{"compound": "a-Zr0.65Ga0.24Ti0.11O1.88", "method": "r2SCAN+rVV10", "remark": "a learned potential made the glass", "dens. [g/cc]": 5.261, "Young modulus [GPa]": 130.483, "mean coordination of the cations": 5.995, "mean bond distance [Å]": 2.070, "formation energy [eV/atom]": -3.261}
{"compound": "tetragonal Mo2B", "space_group": "I4/mcm", "method": "DFT-PBEsol", "electronic DOS in a window of about ±0.2 eV centered on the Fermi energy [states/eV per atom]": 0.696}